Computed values

Sc4AsSe3 (Cmmm) | DFT (r2SCAN) | R at λ = 450 nm 22 % | R at λ = 550 nm 14 % | R at λ = 633 nm 19 % | R at λ = 650 nm 24 %
Ga2Rh2Sr (P4/nmm) | DFT (r2SCAN) | R at λ = 450 nm 55 % | R at λ = 550 nm 58 % | R at λ = 633 nm 61 % | R at λ = 650 nm 61 %
Mg4PdPt (C2/m) | DFT (r2SCAN) | R at λ = 450 nm 56 % | R at λ = 550 nm 60 % | R at λ = 633 nm 67 % | R at λ = 650 nm 69 %
IrLa3NSe (P21/m) | r2SCAN+rVV10 | R at λ = 450 nm 36 % | R at λ = 550 nm 30 % | R at λ = 633 nm 30 % | R at λ = 650 nm 30 %
HfMoRhZr (P4mm) | DFT (r2SCAN) | R at λ = 450 nm 50 % | R at λ = 550 nm 53 % | R at λ = 633 nm 57 % | R at λ = 650 nm 58 %
IrGe2 (C2/m) | DFT (r2SCAN) | R at λ = 450 nm 49 % | R at λ = 550 nm 46 % | R at λ = 633 nm 46 % | R at λ = 650 nm 45 %
Hf4Rh7Sn6 (Im-3m) | DFT (r2SCAN) | R at λ = 450 nm 50 % | R at λ = 550 nm 55 % | R at λ = 633 nm 55 % | R at λ = 650 nm 54 %
C2CuInZr4 (P-6m2) | DFT (r2SCAN) | R at λ = 450 nm 47 % | R at λ = 550 nm 39 % | R at λ = 633 nm 45 % | R at λ = 650 nm 46 %
BHf2Te (R-3m) | DFT (r2SCAN) | R at λ = 450 nm 39 % | R at λ = 550 nm 35 % | R at λ = 633 nm 42 % | R at λ = 650 nm 43 %
Al2Bi2Sc5 (Cmce) | DFT (r2SCAN) | R at λ = 450 nm 39 % | R at λ = 550 nm 39 % | R at λ = 633 nm 43 % | R at λ = 650 nm 44 %
Li2ZnSn2 (I41/amd) | DFT (r2SCAN) | R at λ = 450 nm 57 % | R at λ = 550 nm 52 % | R at λ = 633 nm 52 % | R at λ = 650 nm 52 %
IrOSc3 (Pm-3m) | DFT (r2SCAN) | R at λ = 450 nm 50 % | R at λ = 550 nm 44 % | R at λ = 633 nm 46 % | R at λ = 650 nm 45 %
Ba2CaPd2 (Immm) | DFT (r2SCAN) | R at λ = 450 nm 42 % | R at λ = 550 nm 46 % | R at λ = 633 nm 47 % | R at λ = 650 nm 47 %
AgAu7Ga2 (I4/mmm) | DFT (r2SCAN) | R at λ = 450 nm 57 % | R at λ = 550 nm 84 % | R at λ = 633 nm 89 % | R at λ = 650 nm 90 %
FeNbTa (I4mm) | DFT (r2SCAN) | R at λ = 450 nm 59 % | R at λ = 550 nm 58 % | R at λ = 633 nm 62 % | R at λ = 650 nm 62 %
PTaV (P-62m) | DFT (r2SCAN) | R at λ = 450 nm 56 % | R at λ = 550 nm 59 % | R at λ = 633 nm 62 % | R at λ = 650 nm 62 %